Crystal  Space group  Functional  Result
MnAu2Cl8  C2/c  r2SCAN+U+rVV10  magnitude of the Mn spin magnetic moment with spin-orbit coupling 4.49 μB
Rb2BaU2O7  I4/mmm  r2SCAN+U  magnitude of the U spin magnetic moment with spin-orbit coupling 0.80 μB
Co5Pt  Amm2  DFT-r2SCAN  magnitude of the Co spin magnetic moment with spin-orbit coupling 1.98 μB; magnitude of the Pt spin magnetic moment with spin-orbit coupling 0.41 μB; total spin mag. moment incl. SO coupling 9.58 μB per formula unit
Rb2YPuO6  Fm-3m  DFT-r2SCAN  magnitude of the Pu spin magnetic moment with spin-orbit coupling 1.09 μB
AuCr(SO4)2  C2/m  r2SCAN+U  magnitude of the Cr spin magnetic moment with spin-orbit coupling 2.43 μB
Rb2TlTiI6  P-1  r2SCAN+U+rVV10  magnitude of the Ti spin magnetic moment with spin-orbit coupling 0.96 μB
CoRh2IrO8  P2/m  r2SCAN+U  magnitude of the Rh spin magnetic moment with spin-orbit coupling 0.20 μB; magnitude of the Ir spin magnetic moment with spin-orbit coupling 0.09 μB; total spin mag. moment incl. SO coupling 0.72 μB per formula unit
KCeVWO6  Cm  r2SCAN+U  magnitude of the Ce spin magnetic moment with spin-orbit coupling 0.96 μB; magnitude of the V spin magnetic moment with spin-orbit coupling 1.91 μB
GdI2Br  C2/m  r2SCAN+rVV10  magnitude of the Gd spin magnetic moment with spin-orbit coupling 6.95 μB
Cs2GaNpBr6  C2/m  r2SCAN+U  magnitude of the Np spin magnetic moment with spin-orbit coupling 3.64 μB; total spin mag. moment incl. SO coupling 3.88 μB per formula unit
PtF5  C2/c  r2SCAN+rVV10  magnitude of the Pt spin magnetic moment with spin-orbit coupling 0.30 μB
Yb(IO3)3·2H2O  P-1  r2SCAN+rVV10  magnitude of the Yb spin magnetic moment with spin-orbit coupling 0.87 μB; total spin mag. moment incl. SO coupling 0.92 μB per formula unit
Zn2MnWO6  R3  r2SCAN+U  magnitude of the Mn spin magnetic moment with spin-orbit coupling 4.16 μB
Hf10FeSnSb4  I422  DFT-r2SCAN  magnitude of the Fe spin magnetic moment with spin-orbit coupling 2.58 μB
Ni6Pt2Sb  P-1  DFT-r2SCAN  magnitude of the Pt spin magnetic moment with spin-orbit coupling 0.26 μB; total spin mag. moment incl. SO coupling 3.40 μB per formula unit
Rb2Cu2NpTe4  C2/m  r2SCAN+rVV10  magnitude of the Np spin magnetic moment with spin-orbit coupling 3.19 μB
MnAu3  P4/mmm  DFT-r2SCAN  magnitude of the Mn spin magnetic moment with spin-orbit coupling 4.24 μB
Li2PbMnBr6  R3  r2SCAN+U+rVV10  magnitude of the Mn spin magnetic moment with spin-orbit coupling 4.56 μB
Bi5FeTi3O15  Cm  r2SCAN+U  magnitude of the Fe spin magnetic moment with spin-orbit coupling 3.87 μB
Eu3BiV4O16  C222  DFT-r2SCAN  magnitude of the Eu spin magnetic moment with spin-orbit coupling 5.91 μB; total spin mag. moment incl. SO coupling 17.93 μB per formula unit
HfCo4Ni  F-43m  DFT-r2SCAN  magnitude of the Hf spin magnetic moment with spin-orbit coupling 0.33 μB; magnitude of the Co spin magnetic moment with spin-orbit coupling 1.76 μB; magnitude of the Ni spin magnetic moment with spin-orbit coupling 0.60 μB; total spin mag. moment incl. SO coupling 6.54 μB per formula unit
YbCo2Si2  I4/mmm  DFT-r2SCAN  magnitude of the Yb spin magnetic moment with spin-orbit coupling 0.23 μB; total spin mag. moment incl. SO coupling 0.26 μB per formula unit
TaMnAl  Imma  DFT-r2SCAN  magnitude of the Mn spin magnetic moment with spin-orbit coupling 2.92 μB
Zr3Ti2Pt3  P6_3/mcm  DFT-r2SCAN  magnitude of the Ti spin magnetic moment with spin-orbit coupling 0.34 μB